DFT results

* monoclinic Ag1 Ge1 P3 Si1 (0 1 0) surface in Cc, No. 9: the study of adsorption in HSE06 (starting from r²SCAN's structures) HSE06-calculated oxygen adsorption energy ΔE_O 0.11 eV, HSE06-calculated sulfur adsorption energy ΔE_S -0.07 eV, HSE06 adsorption energy difference ΔE_O* − ΔE_S* 0.19 eV
* orthorhombic aluminium tantalate in Pnc2, No. 30, holes: HSE06 + SOC Seebeck coefficient (1e+18 cm⁻³ doping, 600 K) 717 μV K⁻¹, Seebeck coefficient (1e+19 cm⁻³ doping, 600 K) 519 μV K⁻¹, Seebeck coefficient (1e+20 cm⁻³ doping, 600 K) 322 μV K⁻¹, Seebeck coefficient (1e+21 cm⁻³ doping, 600 K) 141 μV K⁻¹
* MgNi2Al in Fm-3m: DFT-PBEsol calculated E_g 0.00 eV
* monoclinic C1 O8 Rb3 V1 in Cm, No. 8, electrons: r²SCAN + SOC (remark: The electrons are so heavy that they may hop rather than move in bands, which the calculation assumes) Seebeck coefficient (1e+18 cm⁻³ doping, 900 K) -778 μV K⁻¹, Seebeck coefficient (1e+19 cm⁻³ doping, 900 K) -580 μV K⁻¹, Seebeck coefficient (1e+20 cm⁻³ doping, 900 K) -381 μV K⁻¹, Seebeck coefficient (1e+21 cm⁻³ doping, 900 K) -176 μV K⁻¹
* orthorhombic O6 Pu1 Rb1 W1 in Imma, No. 74: DFT-r2SCAN E_form -2.58 eV atom⁻¹
* tetragonal Pd1 Ru1 Sb2 Zr2 in I-42d, No. 122: DFT-r2SCAN maximum phonon wavenumber 251 1/cm, highest zone-center longitudinal optical phonon frequency 251 1/cm, average phonon frequency ⟨ω⟩ 162 1/cm, θ_D (from mean phonon frequency) 310 K, largest phonon band gap 0 1/cm, zero-point energy (ZPE) 30.0 meV/atom
* tetragonal Co1 Ga1 O4 Rh1 in P4122, No. 91, at 600 K: r²SCAN+U median phonon mean free path for heat conduction 87 nm, median v_g (heat carriers) 3.5 km s⁻¹, median phonon lifetime (heat-carrying modes) 22 ps
* VPN3 in Amm2: r²SCAN + SOC m_orb(V) for M ∥ a -0.009 Bohr magnetons, m_L(V) with spins along the c direction -0.012 Bohr magnetons
* orthorhombic Bi6 Ca5 Cl12 O8 in Immm, No. 71: DFT-HSE06 net magnetic moment μ 0.00 μB per atom
* Ba3BN3 in P4/mmm, holes: r²SCAN + SOC (remark: The undoped crystal's own electrons and holes change the coefficient by 10 μV/K or more up to 10¹⁸ per cm³ at 600 K and up to 10¹⁹ at 900 K, and the second set's often at heavier doping and lower temperature too. Those values hang on the gap, and on giving electrons and holes the same relaxation time. r2SCAN usually makes a gap too narrow. HSE06 gives these bands a gap of 1.31 eV) peak thermoelectric power factor per relaxation time at 300 K 18 ×10¹⁰ W/(m K² s), peak thermoelectric power factor per relaxation time at 600 K 61 ×10¹⁰ W/(m K² s), peak thermoelectric power factor per relaxation time at 900 K 99 ×10¹⁰ W/(m K² s)
* orthorhombic Ag1 Ni5 Sn2 in Amm2, No. 38: DFT-r2SCAN room-temperature resistivity 12.0 μΩ·cm
* monoclinic Sc6 Si1 Te5 (0 1 0) surface in C2/m, No. 12, outermost layer Te, subsurface Te and 2 Sc: DFT-r2SCAN vacuum work function 3.36 eV